DFT results

Within r²SCAN+rVV10, 1T-SnS2 is found to have a unit cell volume (3 atoms) of 69.24 Å³.

K2MgSnTe4 (space group I-42m) was studied in vdW-DF2, where its unit cell volume equals 604.2 Å³, its number of formula units Z equals 2 and its volume per atom equals 37.76 Å³.